First-principles data

r²SCAN+rVV10 with HSE06 band edges gives a Mg vacancy in magnesium thioaluminate [R-3m, No. 166] (optimal growth conditions for forming the defect) (remark: further charges may be stable) a formation energy with Fermi level in mid gap of 1.89 eV.